Computed values

When CuAsO4 [C2/c] is calculated with DFT (PBEsol), the volume of the conventional unit cell is 325.9 Å³ and the number of atoms in the cell is 24. When PbSbO3 [No. 221] is calculated with DFT (PBEsol), the volume of the conventional unit cell (5 atoms) is 72.44 Å³ and the volume per atom is 14.49 Å³. We ran r²SCAN+U+rVV10 on LiNbO3-type FeScO3 and found that its volume of the conventional unit cell (hexagonal axes, Z = 6) is 324.3 Å³ and its volume per atom is 10.81 Å³. When Nb4AuC3 [No. 194] is calculated with DFT (r2SCAN), the volume of the conventional unit cell (Z = 2) is 210.1 Å³. We ran DFT (r2SCAN) on Ca8Rh [No. 225] and found that its volume of the conventional unit cell (36 atoms) is 1408 Å³. We ran DFT (LDA) on P4Te3 [No. 166] and found that its volume of the conventional unit cell (hexagonal axes) is 455.1 Å³ and its number of atoms in the cell is 21. When Na2TiN2 [I-42d] is calculated with hybrid DFT (HSE06), the volume of the conventional unit cell (20 atoms) is 267.6 Å³. When arsenopyrite-type RuSbTe [P21/c] is calculated with r²SCAN+rVV10, the volume of the conventional unit cell is 264.6 Å³, the number of formula units Z is 4 and the volume per atom is 22.05 Å³. When Mg3ZnTeSe3 [Imma] is calculated with DFT (PBEsol), the volume of the conventional unit cell (32 atoms) is 682.3 Å³ and the volume per atom is 21.32 Å³. We ran DFT (LDA) on SiSn [Fm-3m] and found that its volume of the conventional unit cell is 170.0 Å³ and its number of formula units Z is 4. We ran DFT (r2SCAN) on In4Al2N5Sb [No. 156] and found that its volume of the conventional unit cell (12 atoms) is 196.8 Å³. When Al8Se5S3 [No. 156] is calculated with r²SCAN+D3(BJ), the volume of the conventional unit cell (16 atoms) is 379.2 Å³.